First-principles data

r2SCAN meta-GGA run on LaNi4Cu in No. 187 finished: shear modulus = 59 GPa, Young's modulus = 156 GPa
r²SCAN+rVV10 run on InSbTe2 in No. 160 finished: shear modulus = 14.7 GPa, Young's modulus = 37.2 GPa, Poisson ratio = 0.27, density = 6.24 g/cm³, hydrostatic bulk modulus = 26.3 GPa, universal anisotropy index = 0.26
r2SCAN meta-GGA run on In8Sn in No. 139 finished: shear modulus = 5.5 GPa, Young's modulus = 15.9 GPa, Poisson ratio = 0.44, density = 7.25 g/cm³, hydrostatic bulk modulus = 42.8 GPa, universal anisotropy index = 12
r2SCAN meta-GGA run on Co2FeAl in No. 225 finished: shear modulus = 120 GPa, Young's modulus = 302 GPa
r2SCAN meta-GGA run on NiCu7 in No. 225 finished: shear modulus = 63 GPa, Young's modulus = 168 GPa
r2SCAN meta-GGA run on Ba3InB9O18 in No. 176 finished: shear modulus = 33.4 GPa, Young's modulus = 85.2 GPa, Poisson ratio = 0.27, density = 4.12 g/cm³, hydrostatic bulk modulus = 54.0 GPa, universal anisotropy index = 2.1
r2SCAN meta-GGA run on Ba3(BO3)(PO4) in P63mc finished: shear modulus = 28.5 GPa, Young's modulus = 75.1 GPa, Poisson ratio = 0.32, density = 4.83 g/cm³, hydrostatic bulk modulus = 69.4 GPa, universal anisotropy index = 0.41 [lab value: density = 4.883 g/cm³ (hexagonal, calculated from X-ray cell)]
r2SCAN meta-GGA run on Pd2PtZn in P4/mmm finished: shear modulus = 66.8 GPa, Young's modulus = 180 GPa, Poisson ratio = 0.35, density = 13.6 g/cm³, hydrostatic bulk modulus = 195 GPa, universal anisotropy index = 0.99
r2SCAN meta-GGA run on CsCuPSe3 in No. 14 finished: shear modulus = 7 GPa, Young's modulus = 19 GPa
r²SCAN+rVV10 run on Sr12Bi4PN3 in No. 229 finished: shear modulus = 35.8 GPa, Young's modulus = 84.6 GPa, Poisson ratio = 0.18, density = 5.38 g/cm³, hydrostatic bulk modulus = 44.5 GPa, universal anisotropy index = 0.11
r2SCAN meta-GGA run on TiRhIrIn in No. 119 finished: shear modulus = 92.3 GPa, Young's modulus = 242 GPa, Poisson ratio = 0.31, density = 12.2 g/cm³, hydrostatic bulk modulus = 212 GPa, universal anisotropy index = 0.40
r²SCAN+rVV10 run on GaRhO3 in No. 36 finished: shear modulus = 66.5 GPa, Young's modulus = 167 GPa, Poisson ratio = 0.26, density = 6.86 g/cm³, hydrostatic bulk modulus = 90.6 GPa, universal anisotropy index = 1.3
r²SCAN+U run on Fe2P2O7 in No. 2 finished: shear modulus = 51 GPa, Young's modulus = 133 GPa
r²SCAN+rVV10 run on ZnRh2Te4 in No. 227 finished: shear modulus = 33.9 GPa, Young's modulus = 89.0 GPa, Poisson ratio = 0.31, density = 7.46 g/cm³, hydrostatic bulk modulus = 79.2 GPa, universal anisotropy index = 0.10
r²SCAN+U run on MgMn2(PO4)2 in P-1 finished: shear modulus = 38 GPa, Young's modulus = 100 GPa
r2SCAN meta-GGA run on HfTa5B4 in No. 83 finished: shear modulus = 182 GPa, Young's modulus = 440 GPa, Poisson ratio = 0.21, density = 14.6 g/cm³, hydrostatic bulk modulus = 249 GPa, universal anisotropy index = 0.08
r2SCAN meta-GGA run on Ta4V12Cr3MnB16 in No. 87 finished: shear modulus = 220.3 GPa, Young's modulus = 513 GPa
r2SCAN meta-GGA run on Sc6Al2CN in Fm-3m finished: shear modulus = 92.8 GPa, Young's modulus = 218 GPa, Poisson ratio = 0.17, density = 3.29 g/cm³, hydrostatic bulk modulus = 111 GPa, universal anisotropy index = 0.00
r2SCAN meta-GGA run on Na3TaNb2O6 in No. 187 finished: shear modulus = 111 GPa, Young's modulus = 272 GPa
r2SCAN meta-GGA run on ZrCoPtZn in No. 216 finished: shear modulus = 55.1 GPa, Young's modulus = 149 GPa, Poisson ratio = 0.35, density = 11.1 g/cm³, hydrostatic bulk modulus = 165 GPa, universal anisotropy index = 0.96
r2SCAN meta-GGA run on Pb2Ti3O8 in No. 12 finished: shear modulus = 38 GPa, Young's modulus = 97 GPa
r2SCAN meta-GGA run on antifluorite Mg2Sn in No. 225 finished: shear modulus = 37 GPa, Young's modulus = 87 GPa [lab value: shear modulus = 34.2 GPa (Voigt average from measured stiffnesses)]
r2SCAN meta-GGA run on LuCu2 in No. 74 finished: shear modulus = 24.2 GPa, Young's modulus = 67.2 GPa, Poisson ratio = 0.39, density = 10.1 g/cm³, hydrostatic bulk modulus = 99.5 GPa, universal anisotropy index = 0.72
r2SCAN meta-GGA run on Y2ScCBi in No. 123 finished: shear modulus = 55.7 GPa, Young's modulus = 137 GPa, Poisson ratio = 0.23, density = 6.63 g/cm³, hydrostatic bulk modulus = 84.4 GPa, universal anisotropy index = 0.14
r2SCAN meta-GGA run on NaLa2RuO6 in P21/c finished: shear modulus = 55.4 GPa, Young's modulus = 143 GPa, Poisson ratio = 0.29, density = 6.20 g/cm³, hydrostatic bulk modulus = 115 GPa, universal anisotropy index = 0.35
r2SCAN meta-GGA run on YPS4 in No. 142 finished: shear modulus = 24.9 GPa, Young's modulus = 62.9 GPa, Poisson ratio = 0.26, density = 2.99 g/cm³, hydrostatic bulk modulus = 44.1 GPa, universal anisotropy index = 0.24
r2SCAN meta-GGA run on Ba3Sc2Ge4O14 in No. 5 finished: shear modulus = 44.7 GPa, Young's modulus = 116 GPa, Poisson ratio = 0.30, density = 4.94 g/cm³, hydrostatic bulk modulus = 94.7 GPa, universal anisotropy index = 0.10
r2SCAN meta-GGA run on Pd8Sb in No. 139 finished: shear modulus = 36 GPa, Young's modulus = 100 GPa
r2SCAN meta-GGA run on Zr3Zn2Al3 in No. 63 finished: shear modulus = 77.1 GPa, Young's modulus = 189 GPa, Poisson ratio = 0.23, density = 5.57 g/cm³, hydrostatic bulk modulus = 115 GPa, universal anisotropy index = 0.44
r2SCAN meta-GGA run on Ca2Pd2Al in No. 15 finished: shear modulus = 30.7 GPa, Young's modulus = 79.8 GPa, Poisson ratio = 0.30, density = 4.91 g/cm³, hydrostatic bulk modulus = 66.3 GPa, universal anisotropy index = 0.24
r2SCAN meta-GGA run on MgMn2Pd5 in No. 139 finished: shear modulus = 52.7 GPa, Young's modulus = 140 GPa, Poisson ratio = 0.33, density = 9.21 g/cm³, hydrostatic bulk modulus = 140 GPa, universal anisotropy index = 1.7
r2SCAN meta-GGA run on SrPt6B4 in P-3m1 finished: shear modulus = 29.8 GPa, Young's modulus = 84.7 GPa, Poisson ratio = 0.42, density = 12.5 g/cm³, hydrostatic bulk modulus = 176 GPa, universal anisotropy index = 8.5